DFT results

Hf₅N₄Sc in C2/m, oxygen interstitial (Oᵢ) | r2SCAN meta-GGA | change in total magnetic moment of the cell on adding one O atom 0.00 μ_B